DFT results

Meep, on r2SCAN+rVV10 predicts that Pd5Se8 [F-43m] (gap: HSE06, wavelength: 193, period: 100, width: 30, height: 225) has a WGP ER (λ = 193 nm) of 36.3 dB and a WGP transmittance at 193 nm of 19 %.
r2SCAN meta-GGA gives CuCrSnS4 [Imma] an energy above the ground-state hull of 0.0 meV per atom, a cohesive energy of 3.93 eV per atom, a theoretical density of 4.55 g/cc and a formation energy per atom including spin-orbit coupling of -0.721 eV per atom. In experiments on CuCrSnS4 (cubic, Fd-3m), the density is 4.587 g/cm³ (X-ray density).
r2SCAN meta-GGA gives Rb4CePa3O12 [Im-3m] a ⟨V_Bader⟩(Rb) of 22.9 Å³, a ⟨V_Bader⟩(Ce) of 15.8 Å³, a ⟨V_Bader⟩(Pa) of 15.5 Å³ and a ⟨V_Bader⟩(O) of 15.3 Å³.
r2SCAN meta-GGA gives SrGa2Se4 [Cccm] a band gap Eg neglecting spin-orbit coupling (r2SCAN) of 2.21 eV.
r2SCAN meta-GGA gives ScPd2Zn9 [R-3m] a plasma frequency of 3.39 eV, a Fermi velocity vF (rms) of 4.87 ×10⁵ m/s, a resistivity–mean free path product (ρλ) of 22.5 ×10⁻¹⁶ Ω m², a minimum plasma energy ħω_p of 2.61 eV, a Drude plasma energy (maximum over directions) of 3.72 eV and a ρλ product along the best axis of 18.9 ×10⁻¹⁶ Ω m².
r2SCAN meta-GGA predicts that AgAsO3 [R-3] has an elastic modulus c15 of 2.9 GPa.
HSE06 hybrid DFT predicts that N on S's site in Cu2Ga2SeS3 [C2] (site 2b at 0 0.24 0.5) (remark: further charges may be stable) has a (0/−1) thermodynamic transition level above the valence band edge of 0.34 eV and a (0/−1) thermodynamic transition level below the conduction band edge of 1.59 eV.
r2SCAN meta-GGA predicts that Sr2Pt4SbAs3 [P-4m2] has a σ_abs/V for a small spherical nanoparticle in water at λ = 400–700 nm of 24 μm²/μm³ and a σ_abs/V for a small spherical nanoparticle in water at λ = 700–1350 nm of 6.8 μm²/μm³.
r2SCAN + SOC predicts that p-type conduction in wurtzite ZnO (remark: The undoped crystal's own electrons and holes change the coefficient by 10 μV/K or more up to 10¹⁸ per cm³ at 900 K, and the second set's often at heavier doping and lower temperature too. Those values hang on the gap, and on giving electrons and holes the same relaxation time. r2SCAN usually makes a gap too narrow. HSE06 gives these bands a gap of 2.52 eV) has a Seebeck coefficient at 600 K and a carrier concentration of 1e+18 cm⁻³ of 739 μV K⁻¹, a Seebeck coefficient at 600 K and a carrier concentration of 1e+19 cm⁻³ of 541 μV K⁻¹, a Seebeck coefficient at 600 K and a carrier concentration of 1e+20 cm⁻³ of 346 μV K⁻¹ and a Seebeck coefficient at 600 K and a carrier concentration of 1e+21 cm⁻³ of 169 μV K⁻¹.
r2SCAN meta-GGA gives TaV2PtN [P4/mmm] a density of states at the Fermi energy including spin-orbit interaction of 0.35 per eV per atom and a cohesive energy per atom with spin-orbit coupling (SOC) of 6.29 eV per atom.
r2SCAN meta-GGA predicts that Sr2LaPt9 [R-3m] has a CIE 1976 lightness of 81, a CIELAB a* of 0.00, a CIE 1976 b* coordinate of 4 and a CIELAB chroma C* of 4.
PET-OMat-S (machine-learned potential) predicts that InGa2BSb3P [Cm] ((010) biaxial strain, ε = -1%) (remark: without LO-TO splitting) has a highest Γ-point phonon frequency of 574 cm^-1.
r2SCAN meta-GGA gives Zr2TiPt [P4/mmm] a bulk modulus of 130 GPa.
an optimally tuned hybrid (PBE-based) gives SrMgAsF [P4/nmm] a SR exact-exchange weight from optimal tuning of 29.4 % and a spread Ω of the Wannier function used in the optimal tuning of 3.44 Å².
r2SCAN+rVV10 gives amorphous Zn78Sn22 oxide (remark: a learned potential made the glass) a density (d) of 6.001 g/cc, a Young's modulus E of 106.458 GPa, a mean number of nearest neighbours around a cation of 4.651, an average bond length d_avg of 2.015 Å and a formation energy per atom (E_form) of -1.625 eV per atom.
r2SCAN meta-GGA predicts that YMg2Au4Ga [R-3m] has a ΔEf of -0.59 eV per atom.